DFT results

At the r2SCAN + spin-orbit coupling level, positive charge carriers (holes) in rhombohedral Bi6WO12 (R-3) shows a maximum power factor divided by relaxation time at room temperature with a Seebeck coefficient magnitude of at least 100 μV/K of 7.8 ×10¹⁰ W/(m K² s). At the r2SCAN level, rhombohedral Mn2AlCr3Se8 (R-3m) shows a specific heat capacity at constant volume cV (T = 298 K) of 0.352 J/(g K). According to r2SCAN+U, MgV2O2F6 (P1) has an electric field gradient Vzz at Mg of 0.63 ×10²¹ V/m², a Mg-site field-gradient asymmetry parameter of 0.36, a magnitude of the Mg quadrupole coupling constant of 3.02 MHz and a highest NQR transition frequency for Mg of 0.884 MHz. At the r2SCAN level, orthorhombic BaGa2B2O7 (Cmcm) (at 300 K) shows a lattice contribution to the thermal conductivity parallel to a of 3.1 W/(m·K), a b-axis lattice thermal conductivity of 3.9 W/(m·K) and a lattice thermal conductivity κl in the c direction of 4.6 W/(m·K). At the r2SCAN level, monoclinic YZrTaN3 (P2_1/m) shows a real relative permittivity (n² − k²) at 633 nm of 3.0 and an imaginary relative permittivity (2nk) at 633 nm of 8.3. According to r2SCAN, triclinic Cu2ZnGeTeSe3 (P1) has a cell volume per atom of 23.1 Å³/atom. According to r2SCAN+rVV10, Cmc2_1 WP2(111)/R-3m RbLaS2(0001) has a d_min (film–substrate) of 3.45 Å and an interface dipole potential of 2.22 eV. At the r2SCAN level, cubic Cr6AlGe (Pm-3) shows an optical reflectivity R at 450 nm of 53 %, an optical reflectivity R at 550 nm of 52 %, an optical reflectivity R at 633 nm of 54 % and an optical reflectivity R at 650 nm of 53 %. At the r2SCAN level, AcGa (Cmcm) shows a ρλ product along the least favorable axis of 44.2 ×10⁻¹⁶ Ω m². According to r2SCAN, Ti2CoRhAs2 (Pm) has an energy offset between the first and second valence bands of 0.00 eV. At the r2SCAN level, monoclinic Ca3Zr2SnN6 (C2/m) shows a position of the strongest infrared absorption band of 271 cm⁻¹, an integrated IR intensity (strongest peak) of 6551 km/mol, a total intensity of the IR-active modes of 21866 km/mol and a maximum polar LO phonon wavenumber of 616 cm⁻¹. At the r2SCAN level, NaSc(BH4)4 (Cmcm) shows a magnitude of the Sc quadrupole coupling constant of 2.28 MHz and a highest NQR transition frequency for Sc of 0.489 MHz. According to r2SCAN, Ni2RhZnN (P4/mmm) has an optical reflectivity R at 450 nm of 31 %, an optical reflectivity R at 550 nm of 46 %, an optical reflectivity R at 633 nm of 48 % and an optical reflectivity R at 650 nm of 49 %. According to TM, rhombohedral BiFeO3 (R3c) (-1.5% uniaxial strain along [0001]) has a total magnetic moment per atom of 0.00 μB per atom. Experiment gives BiFeO3 (perovskite) a saturation moment per atom of 0.01 μB (in a saturating field, 5 K, weak ferromagnetism of canted antiferromagnet, epitaxial film, SQUID magnetometry). At the HSE06 level, rhombohedral ordered Cs0.5Rb0.375Na0.125H (R-3m) shows a calculated band gap including spin-orbit coupling of 2.90 eV. According to r2SCAN+rVV10, monoclinic Cd3PI2Br (Pm) has a linear pressure coefficient of Eg of 8.7 meV/GPa, a calculated derivative of the band gap with respect to ln V of -0.16 eV, a calculated hydrostatic deformation potential of the lowest direct gap (dE/d ln V) of -0.16 eV and a bulk modulus −V(∂P/∂V) of 18.5 GPa. According to r2SCAN with HSE06 band edges, a copper vacancy in tetragonal Cu2BeSnS4 (I-42m) has an ε(0/-) − Ev of 0.08 eV and an Ec − ε(0/-) of 1.07 eV. According to dielectric-dependent PBE0, Al0.6Ge0.4O1.7 on top of 4H-SiC (remark: a learned potential made the glass) has a calculated band-gap energy of the gate insulator of 6.773 eV. At the r2SCAN level, monoclinic NiFe2Se4 (Cm) shows a ρλ product along the least favorable axis of 43.6 ×10⁻¹⁶ Ω m² and a transport spin polarisation of 58 %. At the r2SCAN level, tetragonal Ta4WMn (P4/mmm) shows a total magnetic moment per atom of 0.00 μB per atom. At the r2SCAN level, monoclinic ZrTi2Ni4As4 (Pm) shows an electric field gradient Vzz at Zr of -3.30 ×10²¹ V/m², a Zr-site field-gradient asymmetry parameter of 0.13, a magnitude of the Zr quadrupole coupling constant of 14.0 MHz and a highest NQR transition frequency for Zr of 4.20 MHz. At the r2SCAN+rVV10 level, orthorhombic MnTaTe2 (Cmce) shows a DOS(EF) of 0.32 per eV per atom. At the r2SCAN level, Nd2HgO4 (C2/m) (at 600 K) shows a lattice contribution to the thermal conductivity parallel to a of 3.3 W/(m·K), a b-axis lattice thermal conductivity of 2.9 W/(m·K) and a lattice thermal conductivity κl in the c direction of 3.2 W/(m·K). According to r2SCAN, triclinic ZnInGaSe2S2 (P1) has an energy above hull (E_hull) of 18 meV per atom, a cohesive energy per atom of 3.33 eV/atom and a mass per unit volume of 4.58 g/cm3. According to r2SCAN+rVV10, monoclinic NaAsI3 (C2/m) has a mean Bader charge on sodium atoms of 0.86 e, a mean Bader charge on arsenic atoms of 0.39 e and a mean Bader charge on iodine atoms of -0.42 e. At the r2SCAN level, La6NiSn2 (Fm-3m) shows an ε2 at 3 eV excluding the intraband (Drude) term of 14 and an ε2 at 5 eV excluding the intraband (Drude) term of 7.1. According to r2SCAN+rVV10, Na2Ba2BiSb (P-6m2) has an energy above hull (E_hull) of 41 meV per atom, a cohesive energy per atom of 2.99 eV/atom, a mass per unit volume of 5.12 g/cm3 and a formation enthalpy with spin-orbit coupling of -0.971 eV/atom. At the rVV10 level, hexagonal TiSTe (P-6m2) (at 4.5 GPa) shows a lowest Γ-point phonon frequency excluding acoustic modes (imaginary reported as negative) of 27.16 cm⁻¹. According to r2SCAN with HSE06's shift, SnO2-In2O3-Ga2O3-SiO2 glass (molar ratio 73.8:14.3:4.8:7.1) (remark: a learned potential made the glass) has a refractive index at 633 nm of 2.023. At the r2SCAN with HSE06 band edges level, interstitial Si in γ-Ca2SiO4 (Pnma) (remark: further charges may be stable) shows a N_unpaired (q = +4) of 0.00, a N_unpaired (q = +2) of 0.00, a N_unpaired (q = +1) of 1 and a N_unpaired (q = 0) of 0.00. At the r2SCAN level, monoclinic ScWMo4 (C2/m) shows an elastic tensor component C11 of 354 GPa, an elastic tensor component C12 of 142 GPa, an elastic tensor component C13 of 146 GPa, an elastic tensor component C22 of 405 GPa, an elastic tensor component C23 of 124 GPa and an elastic tensor component C33 of 367 GPa. According to PBEsol, cubic ScPtAs (F-43m) has a heat of formation of -1.14 eV/atom.